{"formula": "LaPdRh3Hg", "sg": "R3m", "xc": "PBEsol+SOC", "remark": "doubtful: it includes the strain energy of another functional's geometry", "formation energy referenced to the F-43m phases of LaPd4Hg and LaRh4Hg [meV/atom]": 26.74}